Sn<sub>2</sub>Sb<sub>2</sub>Se<sub>5</sub> (P-3m1, #164); HSE06+D3; magnetic moment per atom: 0.00 μB per atom
Nb<sub>6</sub>TiSe<sub>13</sub> (Pm, #6); r2SCAN+rVV10 (remark: the magnetic order is undecided); magnetic moment per atom: 0.15 μB per atom
AlTi<sub>6</sub>GeN<sub>2</sub> (Fm-3m, #225); DFT (r2SCAN) (remark: the magnetic order is undecided); magnetic moment per atom: 0.00 μB per atom
HMnOI (Pmc2<sub>1</sub>, #26), under biaxial strain of -3% in the (010) plane; DFT-PBEsol; magnetic moment per atom: 0.00 μB per atom
Os<sub>2</sub>SrO<sub>6</sub> (Pmma, #51); DFT (r2SCAN); magnetic moment per atom: 0.00 μB per atom
La7Mn5Os4O24 (P1); DFT (r2SCAN); magnetic moment per atom: 0.40 μB per atom
HfMg<sub>2</sub>N<sub>2</sub> (R-3m, #166); r2SCAN+rVV10; magnetic moment per atom: 0.00 μB per atom
Mo<sub>4</sub>Ta (I4/mmm, #139); DFT (r2SCAN); magnetic moment per atom: 0.00 μB per atom
RbLiFe2I8 (P-3); r2SCAN+U+rVV10; magnetic moment per atom: 0.00 μB per atom
NbVO<sub>4</sub> (I-4m2, #119); DFT (LDA); magnetic moment per atom: 0.30 μB per atom
AlVNb2O8 (Cm); WC; magnetic moment per atom: 0.17 μB per atom
HgAg<sub>2</sub>SiSe<sub>2</sub>S<sub>2</sub> (C2, #5); r2SCAN+rVV10; magnetic moment per atom: 0.00 μB per atom